Computed values

- cobalt (R-3m, #166): DFT (r2SCAN) unit-cell volume (hexagonal axes, 9 atoms) 96.12 Å³, volume per atom 10.68 Å³
- HfV2MoN2 (Imm2): DFT (r2SCAN) cell volume 142.9 Å³, number of formula units Z 2
- YGaN2 (R-3m, #166): PET-OMat-S (machine-learned potential) unit cell volume (hexagonal axes, 12 atoms) 146.6 Å³, volume per atom 12.22 Å³
- KGdSiSe4 (P21): r2SCAN+rVV10 unit-cell volume 387.0 Å³, number of formula units Z 2, volume per atom 27.64 Å³
- Pd5Cu3 (I4mm, #107): DFT (PBEsol) cell volume (16 atoms) 214.6 Å³
- Ga3InN4 (Cm, #8): PET-OMAD-S (machine-learned potential) unit cell volume (16 atoms) 198.0 Å³
- NiTi2O5 (C2/c, #15): DFT (r2SCAN) unit cell volume 331.2 Å³, number of formula units Z 4, volume per atom 10.35 Å³
- Ba2HfZrO6 (Fm-3m, #225): DFT (r2SCAN) unit cell volume 588.8 Å³, number of formula units Z 4
- MgZrSe3 (P63/mmc, #194): r2SCAN+rVV10 conventional cell volume 267.8 Å³, number of atoms in the cell 10
- Fe13Ge3 (Pm-3m, #221): DFT (r2SCAN) unit cell volume 192.6 Å³, number of formula units Z 1
- Ti3Cu2 (I4/mmm, #139): r2SCAN+SOC unit-cell volume 147.3 Å³, number of formula units Z 2, volume per atom 14.73 Å³
- ScP3 (Im-3, #204): DFT (r2SCAN) unit cell volume (32 atoms) 691.5 Å³
- Rb2EuNb2O7 (I4/mmm, #139): PBE+U unit cell volume (24 atoms) 377.8 Å³
- NaLaGeSe4 (I222, #23): r2SCAN+rVV10 unit cell volume 371.7 Å³, number of atoms in the cell 14
- Sr3PtAl2InPb2 (Amm2): DFT (PBEsol) unit cell volume 468.7 Å³, number of atoms in the cell 18
- CoNbS4 (P-6m2, #187): PBE+D3(BJ) volume of the conventional unit cell 102.7 Å³, number of formula units Z 1
- Ga3AsSb2 (P3m1): DFT (LDA) cell volume V 155.3 Å³, number of atoms in the cell 6, volume per atom 25.88 Å³
- Mg2CdZnO4 (P4/mmm, #123): AM05 unit-cell volume 85.92 Å³, number of formula units Z 1
- Sc3InN4 (P-43m, #215): DFT (PBEsol) cell volume (8 atoms) 116.2 Å³
- HgZnS2 (P63mc, #186): Stillinger-Weber (force field) cell volume 178.5 Å³, number of atoms in the cell 8
- MgZr3Co4 (C2/m): MACE-MPA-0 (machine-learned potential) cell volume 249.7 Å³, number of formula units Z 2
- LiBeAs (P4/nmm, #129): DFT (PBE) unit cell volume 87.09 Å³, number of formula units Z 2
- ThIr2BeB (I4mm, #107): DFT (r2SCAN) cell volume (10 atoms) 151.9 Å³
- V3Pb (Cmcm, #63): optB88-vdW unit cell volume 270.0 Å³, number of atoms in the cell 16, volume per atom 16.88 Å³